First-principles data

Pt3TeSSe4 [P3m1, No. 156] was studied in rVV10, where its conventional cell volume equals 198.6 Å³ and its number of atoms in the cell equals 9. Within r2SCAN+D4, BTe [Fmm2] is found to have a conventional cell volume of 337.5 Å³ and a number of atoms in the cell of 16.